Calculated properties

Within DFT (PBEsol), Cd5Cu in P4/mmm is found to have a volume of the unit cell (6 atoms) of 114.8 Å³. Ta6FeIr in Pm-3 was studied in r2SCAN meta-GGA, where its volume of the conventional unit cell equals 133.8 Å³, its number of atoms in the cell equals 8 and its volume per atom equals 16.73 Å³. TaPd5 in Cmmm was studied in WC, where its cell volume (12 atoms) equals 178.4 Å³. Within CHGNet 0.3.0 (machine-learned potential), rhombohedral germanium telluride is found to have a volume of the unit cell (hexagonal axes, Z = 3) of 162.9 Å³. IrCu6 in Fmmm was studied in DFT (PBEsol), where its cell volume V (28 atoms) equals 338.8 Å³. CuPt-ordered Ga2PAs in R3m was studied in GFN1-xTB (tight binding), where its cell volume (hexagonal axes) equals 277.9 Å³ and its number of formula units Z equals 3. Within DFT (PBEsol), V5Ru6Si in Cmmm is found to have a cell volume of 310.8 Å³, a number of formula units Z of 2 and a volume per atom of 12.95 Å³. Within r²SCAN+D4, NaAlGe in P4/nmm is found to have a volume of the conventional unit cell (6 atoms) of 125.1 Å³. YSeH in P-6m2 was studied in r2SCAN meta-GGA, where its unit cell volume (3 atoms) equals 50.00 Å³ and its volume per atom equals 16.67 Å³. Within HSE06 hybrid DFT, LiCu2TaSeS3 in Cm is found to have a volume of the conventional unit cell (16 atoms) of 385.1 Å³ and a volume per atom of 24.07 Å³. Within r2SCAN meta-GGA, Tb3WO6(BO3) in P63 is found to have a unit cell volume of 333.8 Å³ and a number of formula units Z of 2. SiSn in Fm-3m was studied in DFT (PBE), where its cell volume V equals 181.0 Å³, its number of formula units Z equals 4 and its volume per atom equals 22.62 Å³.